First-principles data

Task: estimate the r2SCAN result for LiCa2Al3 [R-3m].
Answer: relative width of the superconducting gap distribution on the Fermi surface in r2SCAN, with any spin-orbit coupling correction 55 %, defect-free London length λL calculated with r2SCAN, including the spin-orbit correction if any 49 nm, ξ0 (clean limit, r2SCAN + any SOC correction) 479 nm, electron–phonon coupling constant times mean square phonon energy (r2SCAN, including any spin–orbit correction) 275 meV² and logarithmic average phonon frequency ω_log in r2SCAN, including any spin-orbit correction 21.6 meV